Computed values

| Crystal | Symmetry | Functional | Result |
|---|---|---|---|
| K₃Sr₂AmO₆ (potassium strontium americium oxide) | C2/m | r²SCAN | magnetic moment at the Am site 4.08 μB |
| YScSb (yttrium scandium antimonide) | I4/mmm | r2SCAN+rVV10 | magnetic moment at the Y site 0.21 μB; magnetic moment at the Sc site 0.61 μB; magnetic moment at the Sb site -0.03 μB |
| ZrCrAl₅ intermetallic | P4/mmm | r²SCAN | magnetic moment at the Zr site -0.08 μB; magnetic moment at the Cr site 2.57 μB |
| VCo₉Al₂ intermetallic | P4/mmm | r²SCAN | magnetic moment at the V site -1.35 μB; magnetic moment at the Al site -0.07 μB |
| AgAu2O4 | I41/a | r²SCAN | magnetic moment at the Ag site 0.40 μB; magnetic moment at the Au site 0.04 μB; magnetic moment at the O site 0.13 μB |
| Sr4Fe3InO12 | Im-3m | r2SCAN+U | magnetic moment at the Fe site 3.25 μB |
| RbLiNpCl₆ (rubidium lithium neptunium chloride) | P3̄1c | r2SCAN+U | magnetic moment at the Np site 2.88 μB |
| Ce₂SF₄ | R3̄m | r2SCAN+U | magnetic moment at the Ce site 0.95 μB |